DFT results

Li$_5$PS$_4$Cl$_2$ (space group No. 38) by LAK => unit-cell volume 446.0 Å³, number of formula units Z 2
Pt2Si (space group P-62m) by r2SCAN => cell volume 131.1 Å³, number of atoms in the cell 9
Ga$_2$BeO$_4$ (space group No. 62) by HSE06 => volume of the unit cell (Z = 4) 252.0 Å³
InTa3Se6 (space group P-62m) by PBEsol => cell volume V (Z = 1) 246.0 Å³, volume per atom 24.60 Å³
Ba2GaSe4 (space group P21/c) by AM05 => cell volume (Z = 8) 1699 Å³, volume per atom 30.34 Å³
TiHfSn$_2$O$_6$ (space group No. 225) by SevenNet-0 (machine-learned potential) => unit cell volume 529.0 Å³, number of formula units Z 4, volume per atom 13.22 Å³
orthorhombic CoSe$_2$ by r2SCAN => unit cell volume (6 atoms) 104.5 Å³
KAlSi (space group P-6m2) by PBEsol => unit cell volume 83.43 Å³, number of formula units Z 1